{"formula": "cubic zinc beryllium telluride (Zn3BeTe4)", "sg": "P-43m, cubic", "xc": "r2SCAN and r2SCAN+rVV10", "remark": "signs depend on the cell's orientation", "electrons' part of the Pockels coefficient (r41) [pm/V]": -2.43}
{"formula": "tetragonal calcium lanthanum aluminum oxide (CaLaAlO4)", "sg": "I4mm, tetragonal", "xc": "r2SCAN", "remark": "signs depend on the cell's orientation", "electrons' part of the Pockels coefficient (r33) [pm/V]": -0.48, "electrons' part of the Pockels coefficient (r51) [pm/V]": 0.41, "electrons' part of the Pockels coefficient (r13) [pm/V]": 0.42}
{"formula": "hexagonal Sr3C3Te", "sg": "P-6m2, hexagonal", "xc": "r2SCAN", "remark": "signs depend on the cell's orientation", "electrons' part of the Pockels coefficient (r22) [pm/V]": 1.85}
{"formula": "monoclinic AlCaSiN3", "sg": "P2_1, monoclinic", "xc": "r2SCAN", "remark": "signs depend on the cell's orientation", "electrons' part of the Pockels coefficient (r22) [pm/V]": 0.42, "electrons' part of the Pockels coefficient (r12) [pm/V]": -0.23, "electrons' part of the Pockels coefficient (r61) [pm/V]": -0.23, "electrons' part of the Pockels coefficient (r52) [pm/V]": 0.10, "electrons' part of the Pockels coefficient (r41) [pm/V]": 0.10, "electrons' part of the Pockels coefficient (r43) [pm/V]": -0.24}